When GaMg2LaSi [I4mm] is calculated with r2SCAN meta-GGA, the logarithmic volume derivative of the magnetic moment is 3.83 and the bulk modulus (K) is 63.6 GPa.